When tetragonal CaLaS₂ (space group P4/mmm) is calculated with r2SCAN, the product of resistivity and electron mean free path along the least favourable axis is 21.6 ×10⁻¹⁶ Ω m².
When orthorhombic NbSi₆Ti₂ (space group C222) is calculated with r2SCAN, the product of resistivity and electron mean free path along the least favourable axis is 22.5 ×10⁻¹⁶ Ω m².
When tetragonal Ca₇MgZn₂ (space group I4/mmm) is calculated with r2SCAN, the product of resistivity and electron mean free path along the least favourable axis is 39.1 ×10⁻¹⁶ Ω m² and the current spin polarisation P is -47 %.
We ran r2SCAN on tetragonal Au₄In₃SnSr₂ (space group P4̄m2) and found that its product of resistivity and electron mean free path along the least favourable axis is 54.5 ×10⁻¹⁶ Ω m².
We ran r2SCAN on orthorhombic InSnY (space group Cmcm) and found that its product of resistivity and electron mean free path along the least favourable axis is 22.8 ×10⁻¹⁶ Ω m².
When monoclinic Ca₃Sn₄Te₈ (space group C2/m) is calculated with r2SCAN+rVV10, the product of resistivity and electron mean free path along the least favourable axis is 88.7 ×10⁻¹⁶ Ω m².
When orthorhombic FeRu₃ (space group Pmmn) is calculated with r2SCAN, the product of resistivity and electron mean free path along the least favourable axis is 15.8 ×10⁻¹⁶ Ω m².
We ran r2SCAN on tetragonal MgSc₂Sn₂ (space group P4/mbm) and found that its product of resistivity and electron mean free path along the least favourable axis is 33.8 ×10⁻¹⁶ Ω m².
We ran r2SCAN on orthorhombic NiRuY₂ (space group Amm2) and found that its product of resistivity and electron mean free path along the least favourable axis is 36.6 ×10⁻¹⁶ Ω m².
When La5Si2Sb2 (space group Cmce) is calculated with r2SCAN+rVV10, the product of resistivity and electron mean free path along the least favourable axis is 61.8 ×10⁻¹⁶ Ω m² and the current spin polarisation P is 41 %.
When tetragonal Cr₄V₅ (space group I4/mmm) is calculated with r2SCAN, the product of resistivity and electron mean free path along the least favourable axis is 11.3 ×10⁻¹⁶ Ω m².
When monoclinic IrPdSr₄ (space group C2/c) is calculated with r2SCAN, the product of resistivity and electron mean free path along the least favourable axis is 56.6 ×10⁻¹⁶ Ω m².
When tetragonal Ag₂FePd₅ (space group I4/mmm) is calculated with r2SCAN, the product of resistivity and electron mean free path along the least favourable axis is 50.4 ×10⁻¹⁶ Ω m².
When monoclinic AuBr₈Mn₂ (space group C2/m) is calculated with r2SCAN+U+rVV10, the product of resistivity and electron mean free path along the least favourable axis is 733 ×10⁻¹⁶ Ω m² and the current spin polarisation P is 100 %.
When tetragonal LaRh₄Si₄Y (space group P4/mmm) is calculated with r2SCAN, the product of resistivity and electron mean free path along the least favourable axis is 19.2 ×10⁻¹⁶ Ω m².
When rhombohedral Bi₇Sb₃ (space group R3m) is calculated with r2SCAN+rVV10, the product of resistivity and electron mean free path along the least favourable axis is 115 ×10⁻¹⁶ Ω m².